compound & symmetry & method & result \\
\hline
titanium gallium carbide (Ti$_6$GaC$_3$) & P2$_1$/m & DFT (r2SCAN) & unit cell volume 262.8 Å³; number of formula units Z 2 \\
cesium hexafluorostannate(IV) (Cs$_2$SnF$_6$) & P$\bar{3}$m1 & SevenNet-0 (machine-learned potential) & volume of the unit cell 187.2 Å³; number of formula units Z 1 \\
NiCdZnO3 & Imm2 & MACE-MPA-0 (machine-learned potential) & volume of the unit cell 164.8 Å³; number of formula units Z 2; volume per atom 13.73 Å³ \\
titanium vanadium oxide (TiVO$_4$) & I$\bar{4}$m2 & DFT (PBEsol) & unit cell volume 131.2 Å³; number of formula units Z 2 \\